Computed values

Q: What does HSE06+BSE give for tetragonal Rb2NbO3F [I4mm, no. 107]?
A: The EB of the lowest-lying direct exciton is 0.797 eV, the photon energy of the first optically allowed exciton resonance is 3.104 eV and the 589 nm refractive index with excitonic contributions included is 2.047.